Computed values

Formula, Space group, System, Method, Remark, Result
tetragonal La2Ir4Sn3Sb (lanthanum iridium tin antimonide), P-4m2, -, r2SCAN, -, Sb 5p projected DOS at the Fermi level (states/eV per Sb atom) 0.15
monoclinic Ca7N2Si3, P2/m, -, r2SCAN, -, density of states at the Fermi level 0.18 per eV per atom
tetragonal intermetallic ScAu4, I4/m, -, HSE06, -, mean density of states in a window of roughly ±0.2 eV centred on EF 0.238 states/eV per atom
Pt2Si (112)/WO3 (001), -, -, r2SCAN+rVV10, -, shortest interatomic distance across the interface 1.68 angstrom; dipole potential step across the interface -1.00 eV
triclinic C16H16O4S, P-1, -, r2SCAN+rVV10, -, hole effective mass at 6° from the a axis 3.1 m₀; hole effective mass at 14° from the normal to the ac plane 5.2 m₀
rhombohedral Sc3GaO6 (scandium gallium oxide), R-3, -, "derived from AMSET without the carriers' screening of phonons (r2SCAN's bands fitted to HSE06's, with spin-orbit coupling), and from the phonons' Boltzmann equation (r2SCAN)", -, "dimensionless figure of merit at 900 K, optimised over electron concentration, with the phonon thermal conductivity scaled from 300 K 0.055"
hexagonal intermetallic LaPd5, P6/mmm, -, r2SCAN, -, ρa(300 K) 52 uOhm cm; ρc(300 K) 42 uOhm cm
half-Heusler AuErSn, -, free holes, r2SCAN with spin–orbit coupling, "The undoped crystal's own electrons and holes change the coefficient by 10 μV/K or more up to 10²⁰ per cm³ at 300 K, up to 10²⁰ at 600 K and up to 10²⁰ at 900 K, and the second set's often at heavier doping and lower temperature too. Those values, of which some even have their sign reversed, hang on the overlap, and on giving electrons and holes the same relaxation time. r2SCAN can close a real gap. In the DFT code and without spin-orbit coupling, HSE06 gives these bands a gap of 0.20 eV", thermoelectric power (TEP) at 300 K with doping of 1e+18 per cubic centimetre -36 μV/K; thermoelectric power (TEP) at 300 K with doping of 1e+19 per cubic centimetre -24 μV/K; thermoelectric power (TEP) at 300 K with doping of 1e+20 per cubic centimetre 59 μV/K; thermoelectric power (TEP) at 300 K with doping of 1e+21 per cubic centimetre 23 μV/K
rhombohedral Al2AsIn2P3, R3m, biaxially strained by +1.5% in the (0001) plane, PET-OMAD-S (machine-learned potential), -, wavenumber of the lowest-lying optical phonon at the Brillouin zone centre (negative if imaginary) 38.79 cm-1
α-GaGeTe, -, iodine at the tellurium position (I(Te)), r2SCAN+rVV10 with HSE06 band edges, -, E(+/-) - E_VBM 0.73 eV; E_CBM - E(+/-) 0.16 eV
monoclinic PSc4SiTe2, P2/m, -, r2SCAN, -, elastic modulus c11 146 GPa; elastic modulus c12 40.0 GPa; elastic modulus c13 49.7 GPa; elastic modulus c22 144 GPa; elastic modulus c23 50.5 GPa; elastic modulus c33 134 GPa
tetragonal BaCuF4 (barium copper fluoride), I4/mcm, -, r2SCAN+U, -, total magnetic moment per atom 0.00 μB/atom